| formula | symmetry | method | result |
|---|---|---|---|
| PtIr2W2B5 | Imm2, #44 | r2SCAN | avg. Bader charge (W) 1.23 e; avg. Bader charge (Ir) -0.45 e; avg. Bader charge (Pt) -0.70 e; avg. Bader charge (B) -0.17 e |
| AlInGaBAs4 | Pm | HSE06 | enthalpy of formation -0.23 eV per atom |
| Sn4Rh3NiBa2 | P-4m2, #115 | r2SCAN | 5s-projected electron count per Sn site in the occupied bands 1.5; EF-referenced center of mass of the occupied Sn 5s partial DOS -7.56 eV; 5p-projected electron count per Sn site in the occupied bands 2.9; EF-referenced center of mass of the occupied Sn 5p partial DOS -2.77 eV |
| BiNiHf | Pmma, #51 | HSE06 | calculated electronic band gap 0.00 eV |